DFT results

Formula; Symmetry; System; Functional; Result
ScCo2CP; Cmcm; (100) surface, ending in ScCo2CP over ScCo2CP; r²SCAN; "Δz of surface C (positive away from the slab center) 0.15 Å; Δz of surface Co (positive away from the slab center) -0.11 Å; Δz of surface P (positive away from the slab center) 0.05 Å; Δz of surface Sc (positive away from the slab center) -0.29 Å"
manganese(II) ferrocyanide; #162; (10-10) facet, terminated by 2 N over Mn; r²SCAN; Δz of surface N (positive away from the slab center) -0.08 Å
C15 HoPt₂; -; (111) facet, terminated by half a plane of Pt over Ho; r²SCAN; Δz of surface Pt (positive away from the slab center) -0.06 Å
ScPtAl; #62; (101) facet, terminated by ScPt over Sc; r²SCAN; "Δz of surface Sc (positive away from the slab center) -0.14 Å; Δz of surface Pt (positive away from the slab center) -0.21 Å"
SrPtSi; P213; (110) surface, ending in Sr over SrPtSi; r²SCAN; Δz of surface Sr (positive away from the slab center) -0.24 Å
LaRu₂As₂; #139; (001) facet, terminated by half a plane of La over As; r²SCAN; Δz of surface La (positive away from the slab center) -0.52 Å
Magnéli phase Ti₆O₁₁; -; (010) facet, terminated by O over TiO; r2SCAN+U; Δz of surface O (positive away from the slab center) 0.09 Å
vacancy-ordered double perovskite Rb2PdBr6; Fm-3m; (331) surface, ending in 2 Br (out of RbBr3) over RbBr (out of RbBr3) and Pd; r2SCAN+rVV10; Δz of surface Br (positive away from the slab center) -0.04 Å
Ba₃Ru₂O₇; #139; (101) facet, terminated by half a plane of Ba over O, Ba and O; r²SCAN; Δz of surface Ba (positive away from the slab center) -0.17 Å
Ca₃In₂As₄; #58; (110) facet, terminated by As over In, Ca and As; r2SCAN+rVV10; Δz of surface As (positive away from the slab center) -0.14 Å
NbNiAs; #62; (210) facet, terminated by As over Nb; r²SCAN; Δz of surface As (positive away from the slab center) 0.09 Å
ordered Sr₀.₅Ca₁.₅Sn; #26; (010) facet, terminated by Ca over Sn; r²SCAN; Δz of surface Ca (positive away from the slab center) -0.31 Å